Simulation summary

[r2SCAN + SOC] Ti3FeCo2 in P4/mmm: magnetic anisotropy constant = -0.041 MJ/m³, magnetic anisotropy energy = -0.0068 meV per magnetic atom, spin magnetisation = 0.27 T